DFT results

Formula & Symmetry & Theory & Unit cell volume [Å³] & Number of atoms in the cell \\
\hline
SrO2 & Pna21, no. 33 & AM05 & 177.8 & 12 \\